* MgAu6Ge2 (space group C2/m): DFT-r2SCAN nearest neighbours (Au–Ge) 2.62 Å, nearest neighbours (Au–Au) 2.76 Å, nearest neighbours (Mg–Au) 2.77 Å